{"formula": "Zr2CO", "sg": "R-3m", "xc": "r2SCAN", "elastic constant C11 [GPa]": 380, "elastic constant C12 [GPa]": 131, "elastic constant C13 [GPa]": 133, "elastic constant C33 [GPa]": 335, "elastic constant C44 [GPa]": 128, "elastic constant C14 [GPa]": 23.0}
{"formula": "Nb14VW", "sg": "P4/mmm", "xc": "r2SCAN", "elastic constant C11 [GPa]": 267, "elastic constant C12 [GPa]": 134, "elastic constant C13 [GPa]": 133, "elastic constant C33 [GPa]": 262, "elastic constant C44 [GPa]": 26.7, "elastic constant C66 [GPa]": 22.1}
{"formula": "Zr6RuIr", "sg": "I4/mmm", "xc": "r2SCAN", "elastic constant C11 [GPa]": 193, "elastic constant C12 [GPa]": 108, "elastic constant C13 [GPa]": 92.0, "elastic constant C33 [GPa]": 160, "elastic constant C44 [GPa]": 68.3, "elastic constant C66 [GPa]": 47.9}
{"formula": "LaPdAl11", "sg": "C2/m", "xc": "r2SCAN", "elastic constant C44 [GPa]": 52.8, "elastic constant C55 [GPa]": 36.1, "elastic constant C66 [GPa]": 47.2, "elastic constant C15 [GPa]": -2.4, "elastic constant C25 [GPa]": -11.3, "elastic constant C35 [GPa]": 5.3}